First-principles data

orthorhombic O₉Pb₃Ti₂Zr (No. 25), V_{O}, site 1d at 0.5 0.5 0.11, in the growth that favours it most by r2SCAN with HSE06 band edges => defect formation energy E^f for a mid-gap Fermi level 0.55 eV